{"compound": "BaVO3Cl", "space_group": "Pnma, #62", "system": "hole carriers", "method": "HSE06 + SOC", "Seebeck coefficient S at T = 600 K and doping concentration 1e+18 cm⁻³ [uV/K]": 759, "Seebeck coefficient S at T = 600 K and doping concentration 1e+19 cm⁻³ [uV/K]": 560, "Seebeck coefficient S at T = 600 K and doping concentration 1e+20 cm⁻³ [uV/K]": 361, "Seebeck coefficient S at T = 600 K and doping concentration 1e+21 cm⁻³ [uV/K]": 159}
{"compound": "samarium tantalate", "space_group": "P2/c, #13", "system": "conduction electrons", "method": "HSE06", "Seebeck coefficient S at T = 600 K and doping concentration 1e+18 cm⁻³ [uV/K]": -698, "Seebeck coefficient S at T = 600 K and doping concentration 1e+19 cm⁻³ [uV/K]": -500, "Seebeck coefficient S at T = 600 K and doping concentration 1e+20 cm⁻³ [uV/K]": -304, "Seebeck coefficient S at T = 600 K and doping concentration 1e+21 cm⁻³ [uV/K]": -128}